DFT results

Q: What does vdW-DF-cx give for CrPd9Ag2 (P4/mmm) (no spin) (remark: doubtful: it includes the strain energy of another functional's geometry)?
A: The energy relative to the ferromagnetic start is 524.2 meV per Cr atom.